First-principles data

Sn3Si3P8 (space group P-6) by GGA-PBEsol -> volume of the unit cell 344.4 Å³, number of formula units Z 1, volume per atom 24.60 Å³
GdYF6 (space group Pmc2_1) by r²SCAN -> unit-cell volume 196.2 Å³, number of atoms in the cell 16